{"formula": "SnZrMg14", "sg": "Amm2, no. 38", "xc": "DFT-r2SCAN", "intensity reflection coefficient at 450 nm [%]": 78, "intensity reflection coefficient at 550 nm [%]": 76, "intensity reflection coefficient at 633 nm [%]": 78, "intensity reflection coefficient at 650 nm [%]": 78}
{"formula": "Zr2CoAg", "sg": "P4/mmm", "xc": "DFT-r2SCAN", "intensity reflection coefficient at 450 nm [%]": 39, "intensity reflection coefficient at 550 nm [%]": 48, "intensity reflection coefficient at 633 nm [%]": 51, "intensity reflection coefficient at 650 nm [%]": 52}
{"formula": "Bi2Ga2Cs", "sg": "I4/mmm, no. 139", "xc": "r2SCAN+rVV10", "intensity reflection coefficient at 450 nm [%]": 40, "intensity reflection coefficient at 550 nm [%]": 41, "intensity reflection coefficient at 633 nm [%]": 44, "intensity reflection coefficient at 650 nm [%]": 45}
{"formula": "PdCaTe", "sg": "P6_3/mmc, no. 194", "xc": "DFT-r2SCAN", "intensity reflection coefficient at 450 nm [%]": 42, "intensity reflection coefficient at 550 nm [%]": 46, "intensity reflection coefficient at 633 nm [%]": 42, "intensity reflection coefficient at 650 nm [%]": 40}
{"formula": "AuZr2Ge2", "sg": "P4/mbm, no. 127", "xc": "DFT-r2SCAN", "intensity reflection coefficient at 450 nm [%]": 51, "intensity reflection coefficient at 550 nm [%]": 47, "intensity reflection coefficient at 633 nm [%]": 49, "intensity reflection coefficient at 650 nm [%]": 50}
{"formula": "TaSe3", "sg": "P21/m", "xc": "r2SCAN+rVV10", "intensity reflection coefficient at 450 nm [%]": 29, "intensity reflection coefficient at 550 nm [%]": 35, "intensity reflection coefficient at 633 nm [%]": 40, "intensity reflection coefficient at 650 nm [%]": 41}
{"formula": "Ga2Zn6Ag3", "sg": "C2/m, no. 12", "xc": "DFT-r2SCAN", "intensity reflection coefficient at 450 nm [%]": 82, "intensity reflection coefficient at 550 nm [%]": 81, "intensity reflection coefficient at 633 nm [%]": 81, "intensity reflection coefficient at 650 nm [%]": 81}
{"formula": "Al4Ag2Y3", "sg": "C2/m, no. 12", "xc": "DFT-r2SCAN", "intensity reflection coefficient at 450 nm [%]": 43, "intensity reflection coefficient at 550 nm [%]": 47, "intensity reflection coefficient at 633 nm [%]": 53, "intensity reflection coefficient at 650 nm [%]": 54}
{"formula": "LaMg2SnGe", "sg": "I4mm", "xc": "DFT-r2SCAN", "intensity reflection coefficient at 450 nm [%]": 49, "intensity reflection coefficient at 550 nm [%]": 52, "intensity reflection coefficient at 633 nm [%]": 55, "intensity reflection coefficient at 650 nm [%]": 55}
{"formula": "In2CuNi3Zr2", "sg": "P3m1, no. 156", "xc": "DFT-r2SCAN", "intensity reflection coefficient at 450 nm [%]": 49, "intensity reflection coefficient at 550 nm [%]": 50, "intensity reflection coefficient at 633 nm [%]": 45, "intensity reflection coefficient at 650 nm [%]": 43}
{"formula": "TaNb3Zn8", "sg": "P3m1", "xc": "DFT-r2SCAN", "intensity reflection coefficient at 450 nm [%]": 48, "intensity reflection coefficient at 550 nm [%]": 52, "intensity reflection coefficient at 633 nm [%]": 58, "intensity reflection coefficient at 650 nm [%]": 60}
{"formula": "β-AgMgSb", "sg": "P4/nmm, no. 129", "xc": "DFT-r2SCAN", "intensity reflection coefficient at 450 nm [%]": 55, "intensity reflection coefficient at 550 nm [%]": 47, "intensity reflection coefficient at 633 nm [%]": 49, "intensity reflection coefficient at 650 nm [%]": 48}
{"formula": "GaZnAu2Sc4", "sg": "R-3m, no. 166", "xc": "DFT-r2SCAN", "intensity reflection coefficient at 450 nm [%]": 43, "intensity reflection coefficient at 550 nm [%]": 41, "intensity reflection coefficient at 633 nm [%]": 40, "intensity reflection coefficient at 650 nm [%]": 39}
{"formula": "Ag6MgSc5", "sg": "Immm, no. 71", "xc": "DFT-r2SCAN", "intensity reflection coefficient at 450 nm [%]": 38, "intensity reflection coefficient at 550 nm [%]": 41, "intensity reflection coefficient at 633 nm [%]": 47, "intensity reflection coefficient at 650 nm [%]": 49}
{"formula": "YZr8", "sg": "I4/mmm", "xc": "DFT-r2SCAN", "intensity reflection coefficient at 450 nm [%]": 52, "intensity reflection coefficient at 550 nm [%]": 53, "intensity reflection coefficient at 633 nm [%]": 59, "intensity reflection coefficient at 650 nm [%]": 60}
{"formula": "Ni2TmB2C", "sg": "I4/mmm, no. 139", "xc": "DFT-r2SCAN", "intensity reflection coefficient at 450 nm [%]": 50, "intensity reflection coefficient at 550 nm [%]": 49, "intensity reflection coefficient at 633 nm [%]": 53, "intensity reflection coefficient at 650 nm [%]": 54}
{"formula": "Al3Au2IrZr3", "sg": "P-62m, no. 189", "xc": "DFT-r2SCAN", "intensity reflection coefficient at 450 nm [%]": 49, "intensity reflection coefficient at 550 nm [%]": 51, "intensity reflection coefficient at 633 nm [%]": 49, "intensity reflection coefficient at 650 nm [%]": 49}
{"formula": "Pd3Ba3Ge", "sg": "Cmcm, no. 63", "xc": "DFT-r2SCAN", "intensity reflection coefficient at 450 nm [%]": 42, "intensity reflection coefficient at 550 nm [%]": 43, "intensity reflection coefficient at 633 nm [%]": 45, "intensity reflection coefficient at 650 nm [%]": 47}
{"formula": "Ga3NiTa2", "sg": "P6_3/mmc, no. 194", "xc": "DFT-r2SCAN", "intensity reflection coefficient at 450 nm [%]": 49, "intensity reflection coefficient at 550 nm [%]": 51, "intensity reflection coefficient at 633 nm [%]": 48, "intensity reflection coefficient at 650 nm [%]": 47}
{"formula": "NiMo5V6", "sg": "Immm, no. 71", "xc": "DFT-r2SCAN", "intensity reflection coefficient at 450 nm [%]": 58, "intensity reflection coefficient at 550 nm [%]": 61, "intensity reflection coefficient at 633 nm [%]": 65, "intensity reflection coefficient at 650 nm [%]": 66}
{"formula": "AgNiSrGe2", "sg": "I-4m2, no. 119", "xc": "DFT-r2SCAN", "intensity reflection coefficient at 450 nm [%]": 48, "intensity reflection coefficient at 550 nm [%]": 40, "intensity reflection coefficient at 633 nm [%]": 35, "intensity reflection coefficient at 650 nm [%]": 36}
{"formula": "URe2", "sg": "Cmcm", "xc": "DFT-r2SCAN", "intensity reflection coefficient at 450 nm [%]": 61, "intensity reflection coefficient at 550 nm [%]": 64, "intensity reflection coefficient at 633 nm [%]": 64, "intensity reflection coefficient at 650 nm [%]": 65}
{"formula": "Cu11P3", "sg": "Amm2", "xc": "DFT-r2SCAN", "intensity reflection coefficient at 450 nm [%]": 54, "intensity reflection coefficient at 550 nm [%]": 55, "intensity reflection coefficient at 633 nm [%]": 57, "intensity reflection coefficient at 650 nm [%]": 58}
{"formula": "Ta3Bi2Se6", "sg": "P6_3/mcm, no. 193", "xc": "r2SCAN+rVV10", "intensity reflection coefficient at 450 nm [%]": 36, "intensity reflection coefficient at 550 nm [%]": 36, "intensity reflection coefficient at 633 nm [%]": 36, "intensity reflection coefficient at 650 nm [%]": 37}
{"formula": "Y4Sb2AsSe", "sg": "P2/m", "xc": "r2SCAN+rVV10", "intensity reflection coefficient at 450 nm [%]": 34, "intensity reflection coefficient at 550 nm [%]": 34, "intensity reflection coefficient at 633 nm [%]": 34, "intensity reflection coefficient at 650 nm [%]": 33}
{"formula": "ScAg2Zn9", "sg": "R-3m", "xc": "DFT-r2SCAN", "intensity reflection coefficient at 450 nm [%]": 64, "intensity reflection coefficient at 550 nm [%]": 58, "intensity reflection coefficient at 633 nm [%]": 59, "intensity reflection coefficient at 650 nm [%]": 59}
{"formula": "CaBe2Ge2-type Ni2LaAs2", "xc": "DFT-r2SCAN", "intensity reflection coefficient at 450 nm [%]": 44, "intensity reflection coefficient at 550 nm [%]": 46, "intensity reflection coefficient at 633 nm [%]": 45, "intensity reflection coefficient at 650 nm [%]": 45}
{"formula": "GaMn3Cr2", "sg": "P4/mmm, no. 123", "xc": "DFT-r2SCAN", "intensity reflection coefficient at 450 nm [%]": 44, "intensity reflection coefficient at 550 nm [%]": 43, "intensity reflection coefficient at 633 nm [%]": 48, "intensity reflection coefficient at 650 nm [%]": 50}
{"formula": "CoY2Ge4", "sg": "Amm2, no. 38", "xc": "DFT-r2SCAN", "intensity reflection coefficient at 450 nm [%]": 49, "intensity reflection coefficient at 550 nm [%]": 48, "intensity reflection coefficient at 633 nm [%]": 48, "intensity reflection coefficient at 650 nm [%]": 47}